Mg4Ir2GeSi (P-6m2) | r2SCAN | cell volume: 135.5 Å³ | number of formula units Z: 1
WNbTa₂C₃ (R3m) | r2SCAN | cell volume (hexagonal axes, Z = 3): 252.6 Å³